PBEsol run on Fr4RbBr5 in Immm finished: unit-cell volume = 951.1 Å³, number of atoms in the cell = 20